DFT results

scandium oxide (Sc₂O₃) [R-3c, #167], partner: Ag(001), face: (0 1 2) | DFT-r2SCAN | work of adhesion W_ad on Ag(001) (r2SCAN) 0.57 J m⁻² | r2SCAN wetting ratio with Ag(001) 0.29 | r2SCAN interface energy with Ag(001) 1.78 J m⁻²